{"compound": "SbAs2P", "space_group": "No. 6", "system": "at T = 300 K", "method": "r²SCAN+rVV10", "median speed (heat carriers along the best direction) [km/s]": 1.7, "median lifetime (heat carriers along the best direction) [ps]": 14}
{"compound": "AgFeSe2O8", "space_group": "No. 12", "system": "at T = 300 K", "method": "r²SCAN+U", "median speed (heat carriers along the best direction) [km/s]": 1.8}
{"compound": "Th2N2Te", "space_group": "No. 139", "system": "at T = 300 K", "method": "r2SCAN", "median speed (heat carriers along the best direction) [km/s]": 1.8, "median lifetime (heat carriers along the best direction) [ps]": 11}
{"compound": "CaLaO4B", "space_group": "No. 62", "system": "at T = 300 K", "method": "r2SCAN", "median speed (heat carriers along the best direction) [km/s]": 2.2}